Computed values

Task: estimate the DFT-r2SCAN result for the scandium zirconium oxide Sc3ZrO6 (P21/m).
Answer: stiffness matrix element C11 339 GPa, stiffness matrix element C12 109 GPa, stiffness matrix element C13 149 GPa, stiffness matrix element C22 342 GPa, stiffness matrix element C23 129 GPa and stiffness matrix element C33 354 GPa

Q: What does rVV10 give for the neptunium selenide Np2Se5 (P42/nmc) (remark: doubtful: the k-mesh, or the interpolation on it, may be too coarse)?
A: The maximum local spin moment is 3.191 μ_B.

Q: What does DFT-r2SCAN give for Cd3Zn2Te4Se (Cm) (at 1.5 GPa)?
A: The V/N is 30.1 Å3/atom.

Q: What does r2SCAN+rVV10 give for glassy silicon strontium oxynitride (Sr/(Si+Sr) = 0.05, N/(N+O) = 0.93) (remark: a learned potential made the glass; this method failed its lab check; its conductivities tend to be low)?
A: The thermal conductivity (Allen-Feldman, 300 K) is 1.30 W/m-K and the thermal diffusivity κ/(ρc) at 300 K is 0.640 mm²/s.

Q: What does r2SCAN+rVV10 shifted to the HSE06 gap give for Dy(IO3)3·2H2O (P-1) (remark: 4f levels left out)?
A: The threshold energy for direct absorption of 1 per micrometer is 5.22 eV, the calculated absorption edge offset above E_g is 0.12 eV, the threshold energy for direct absorption of 10 per micrometer is 5.45 eV, the absorption coefficient at 589 nm from direct transitions is 0.00 per μm and the ideal solar conversion efficiency of a 0.5 micron thick PV cell without phonon-assisted absorption is 0.0 %.

Q: What does DFT-r2SCAN give for lanthanum tungsten nitride (Amm2) (remark: has imaginary modes; without LO-TO splitting)?
A: The highest-frequency Γ mode without LO–TO splitting is 956 cm⁻¹.

Task: estimate the MS-PBEl result for Mg2PAs3 (Cmc21).
Answer: V/N 24.9 Å3/atom

Q: What does DFT-r2SCAN give for Zr incorporated on the Sc sublattice (8-fold site) in intermetallic Sc4IrPt2Zn (R-3m) (1 in 16)?
A: The substitutional energy is 0.61 eV.

Q: What does r2SCAN shifted to the HSE06 gap give for Ruddlesden-Popper SrLa2Al2O7?
A: The refractive index perpendicular to the c axis at 589 nm is 1.97 and the n_c(589 nm) is 2.00.

Task: estimate the DFT-r2SCAN result for SrIn4Sn4 (P42/nmc).
Answer: interband part of Im ε(ω) at a photon energy of 3 eV 12 and interband part of Im ε(ω) at a photon energy of 5 eV 2.9

Task: estimate the DFT-HSE06 result for Rb3K(BF4)4 (P21/m).
Answer: calculated VBM–CBM gap 10.34 eV

Task: estimate the BLYP result for Na2Zn3(SeO3)4 (C2/c).
Answer: unit-cell parameter a 12.953 angstrom, length of lattice vector b 6.873 angstrom, c lattice constant 15.174 angstrom and unit-cell angle β 89.89 degrees

Q: What does DFT-r2SCAN give for the scandium nickel copper silicide ScNiCuSi2 (I-4m2)?
A: The ħω_p (intraband, unscreened) is 5.26 eV, the minimum unscreened plasma energy over polarizations is 4.71 eV, the lowest bulk plasmon energy is 17.70 eV, the opaque-surface solar absorptance α_sol is 44 %, the luminous transmittance of a 10 nm thick film is 33 % and the energy width ΔE of the hyperbolic window is 0.00 eV.

Q: What does r2SCAN + SOC give for Ba3SiO (Imma) (remark: The undoped crystal's own electrons and holes change the coefficient by 10 μV/K or more up to 10¹⁸ per cm³ at 300 K, up to 10¹⁹ at 600 K and up to 10²⁰ at 900 K, and the second set's often at heavier doping and lower temperature too. Those values hang on the gap, and on giving electrons and holes the same relaxation time. r2SCAN usually makes a gap too narrow. HSE06 gives these bands a gap of 0.34 eV)?
A: The σ_c/τ (undoped, 300 K) is 0.029 ×10¹⁸ per Ω m s, the σ_c/τ (undoped, 600 K) is 0.53 ×10¹⁸ per Ω m s and the σ_c/τ (undoped, 900 K) is 1.9 ×10¹⁸ per Ω m s.

Q: What does DFT-r2SCAN give for intermetallic Pd7Cu4Ga (P-3m1)?
A: The optical absorption per unit volume of a small spherical particle in water between 400 and 700 nm is 21 μm²/μm³ and the optical absorption per unit volume of a small spherical particle in water between 700 and 1350 nm is 4.6 μm²/μm³.

Task: estimate the r2SCAN+rVV10 result for the manganese tin selenide MnSn4Se5 (I4).
Answer: net magnetic moment μ 0.00 Bohr magnetons per atom

Task: estimate the DFT-r2SCAN result for the strontium cobalt germanide Sr2CoGe2 (C2/m).
Answer: plasma energy ħω_p 1.38 eV, RMS Fermi velocity 2.47 ×10⁵ m/s, ρλ 67.4 ×10⁻¹⁶ Ω m², ω_p,min 1.21 eV, max. plasma freq. 1.65 eV and resistivity scaling figure of merit ρλ for the best axis 49.7 ×10⁻¹⁶ Ω m²

Q: What does r2SCAN + SOC give for TiSiTe3 (R-3)?
A: The MAE density is 0.061 MJ/m³ and the magnetocrystalline anisotropy (MCA) is 0.054 meV per magnetic atom.

Task: estimate the DFT-r2SCAN result for a single aluminum impurity atom in hafnium carbide Hf2C (Fd-3m) (remark: it replaces Hf; with a chemical potential of 0.0 eV for the replaced atom).
Answer: solution energy relative to the elemental solute 1.82 eV

Task: estimate the DFT-r2SCAN result for La2Sc2Ge2H (I4/mmm).
Answer: mean imaginary dielectric constant ε₂ due to interband transitions at wavelengths of 800 to 2500 nm 17

Q: What does DFT-r2SCAN give for the niobium fluoride Nb2F5 (Im-3m)?
A: The electron DOS effective mass is 12 m_0, the effective DOS N_c (T = 300 K) is 1.1e+21 cm^-3, the energy difference from the first conduction band to the next with the same spin is 1.09 eV, the ΔE from CBM to opposite-spin CBM is 0.91 eV, the hole effective mass m_p* is 27 m_0 and the m_h* (DOS) is 7.6 m_0.

Q: What does DFT-r2SCAN give for the magnesium zinc sulfide Mg3ZnS4 (P-43m)?
A: The average electron effective mass is 0.26 m_0.

Task: estimate the DFT-PBEsol result for an intermetallic Y2FeIrGa4(010) slab (Amm2) (8.4 Å film) (remark: not the ground state).
Answer: γ_surf 1.65 J/m^2

Q: What does MACE-MPA-0 (machine-learned potential) give for the cobalt nickel germanide CoNiGe4 (R-3m) (at 7.5 GPa)?
A: The V/N is 14.7 Å3/atom.